Computed values

crystal  symmetry  system  method  result  expt.
InZn2LiS4  I-42m  -  r²SCAN+rVV10  largest principal value of the r2SCAN BTE lattice thermal conductivity tensor at room temperature 13.16 W/(m K)  -
Be2Ge2AsP3  C2  -  DFT-r2SCAN  largest principal value of the r2SCAN BTE lattice thermal conductivity tensor at room temperature 54.17 W/(m K)  -
SnCdCs2Te4  Fddd  temperature: 300  r²SCAN+rVV10  largest principal value of the r2SCAN BTE lattice thermal conductivity tensor at room temperature 0.50 W/(m K); Tr(κL)/3 of the isotopically pure material at room temperature (BTE, r2SCAN functional) 0.34 W/(m K); Γ_4ph/Γ_total of heat-carrying phonons at room temperature (r2SCAN, BTE) 17.2 %; r2SCAN BTE mean free path Λ50 at 50% thermal conductivity accumulation at room temperature 6.0 nm; lattice thermal conductivity along the a axis at room temperature from the Boltzmann transport equation with r2SCAN 0.50 W/(m K); κL along b at room temperature (r2SCAN, phonon BTE) 0.26 W/(m K)  -
calcite-type AlBO3  R-3c  temperature: 300  DFT-r2SCAN  largest principal value of the r2SCAN BTE lattice thermal conductivity tensor at room temperature 45.24 W/(m K); Tr(κL)/3 of the isotopically pure material at room temperature (BTE, r2SCAN functional) 44.97 W/(m K); Γ_4ph/Γ_total of heat-carrying phonons at room temperature (r2SCAN, BTE) 3.3 %; r2SCAN BTE mean free path Λ50 at 50% thermal conductivity accumulation at room temperature 36.5 nm; lattice thermal conductivity along the a axis at room temperature from the Boltzmann transport equation with r2SCAN 45.24 W/(m K); κL along b at room temperature (r2SCAN, phonon BTE) 45.24 W/(m K)  -
WMo2S6  Cmcm  temperature: 300  r²SCAN+rVV10  largest principal value of the r2SCAN BTE lattice thermal conductivity tensor at room temperature 69.86 W/(m K); Tr(κL)/3 of the isotopically pure material at room temperature (BTE, r2SCAN functional) 51.81 W/(m K); Γ_4ph/Γ_total of heat-carrying phonons at room temperature (r2SCAN, BTE) 1.6 %; r2SCAN BTE mean free path Λ50 at 50% thermal conductivity accumulation at room temperature 180.2 nm; lattice thermal conductivity along the a axis at room temperature from the Boltzmann transport equation with r2SCAN 67.66 W/(m K); κL along b at room temperature (r2SCAN, phonon BTE) 69.86 W/(m K)  -
ZnHgS2  R3m  -  DFT-r2SCAN  largest principal value of the r2SCAN BTE lattice thermal conductivity tensor at room temperature 1.96 W/(m K)  -
bixbyite lutetium(III) oxide  -  temperature: 300  DFT-r2SCAN  largest principal value of the r2SCAN BTE lattice thermal conductivity tensor at room temperature 13.80 W/(m K); Tr(κL)/3 of the isotopically pure material at room temperature (BTE, r2SCAN functional) 13.87 W/(m K); Γ_4ph/Γ_total of heat-carrying phonons at room temperature (r2SCAN, BTE) 2.4 %; r2SCAN BTE mean free path Λ50 at 50% thermal conductivity accumulation at room temperature 158.9 nm; lattice thermal conductivity along the a axis at room temperature from the Boltzmann transport equation with r2SCAN 13.80 W/(m K); κL along b at room temperature (r2SCAN, phonon BTE) 13.80 W/(m K)  thermal conductivity 12.2 W/(m K) (bixbyite, 298 K, undoped)
ZnCd2MgS4  I-4  -  r²SCAN+rVV10  largest principal value of the r2SCAN BTE lattice thermal conductivity tensor at room temperature 8.24 W/(m K)  -
AlMgKP2  P3m1  temperature: 300  DFT-r2SCAN  largest principal value of the r2SCAN BTE lattice thermal conductivity tensor at room temperature 7.64 W/(m K); Tr(κL)/3 of the isotopically pure material at room temperature (BTE, r2SCAN functional) 6.01 W/(m K); Γ_4ph/Γ_total of heat-carrying phonons at room temperature (r2SCAN, BTE) 8.9 %; r2SCAN BTE mean free path Λ50 at 50% thermal conductivity accumulation at room temperature 21.4 nm; lattice thermal conductivity along the a axis at room temperature from the Boltzmann transport equation with r2SCAN 7.64 W/(m K); κL along b at room temperature (r2SCAN, phonon BTE) 7.64 W/(m K)  -
AlCd2AgS4  I-42m  -  DFT-r2SCAN  largest principal value of the r2SCAN BTE lattice thermal conductivity tensor at room temperature 2.29 W/(m K)  -
calcite lutetium orthoborate  R-3c  -  DFT-r2SCAN  largest principal value of the r2SCAN BTE lattice thermal conductivity tensor at room temperature 9.40 W/(m K)  -
Cu2BaGeS4  P3121  -  DFT-r2SCAN  largest principal value of the r2SCAN BTE lattice thermal conductivity tensor at room temperature 1.84 W/(m K)  -